Computed values

- As4Hf3Ni2Rh2 (Pm): r²SCAN bulk modulus 154 GPa